Computed values

Crystal	Symmetry	Functional	Result
Cu$_{2}$MgTiO$_{4}$	P2/m, No. 10	r²SCAN+U	cell volume V (Z = 1) 90.88 Å³; volume per atom 11.36 Å³
Al2PAs	R-3m	SOGGA	unit cell volume (hexagonal axes, 24 atoms) 532.7 Å³
SnGe$_{2}$SiO$_{8}$	C2, No. 5	PBE	unit cell volume 393.5 Å³; number of formula units Z 2
KScRu$_{2}$O$_{6}$	P4/mmm, No. 123	r2SCAN	cell volume V 115.1 Å³; number of formula units Z 1; volume per atom 11.51 Å³
Ge3Si	P3m1	PET-OMAD-S (machine-learned potential)	cell volume V 263.8 Å³; number of formula units Z 3
SrAuAs	P63/mmc	PET-OMat-S (machine-learned potential)	unit-cell volume (6 atoms) 153.0 Å³; volume per atom 25.50 Å³
KTcCl$_{5}$	P-1, No. 2	r²SCAN+rVV10	unit cell volume 352.9 Å³; number of atoms in the cell 14
Be$_{7}$C$_{2}$N$_{2}$	Fd-3m, No. 227	r2SCAN	cell volume V 590.5 Å³; number of atoms in the cell 88
C26H36N2O12Zn3	P-1	r²SCAN+rVV10	unit-cell volume (79 atoms) 721.3 Å³
Cs$_{3}$MnCl$_{6}$	P2$_{1}$/c, No. 14	PBE	volume of the unit cell (Z = 2) 725.4 Å³; volume per atom 36.27 Å³
La$_{2}$In$_{2}$Zn$_{2}$TeSe$_{5}$	Pm, No. 6	MACE-MPA-0 (machine-learned potential)	conventional cell volume (12 atoms) 386.9 Å³
RbRuOF$_{5}$	P1, No. 1	optB86b-vdW	unit cell volume (8 atoms) 124.0 Å³
SrCuSe$_{2}$	Cmcm, No. 63	MACE-MPA-0 (machine-learned potential)	volume of the unit cell (16 atoms) 427.2 Å³
ScAl$_{2}$N$_{3}$	I-4m2, No. 119	PBE	volume of the conventional unit cell (Z = 2) 143.0 Å³
RuRh3	I4/mmm	r2SCAN	volume of the conventional unit cell (Z = 4) 218.5 Å³
AlBP$_{2}$	P3m1, No. 156	SCAN	conventional cell volume 126.6 Å³; number of atoms in the cell 8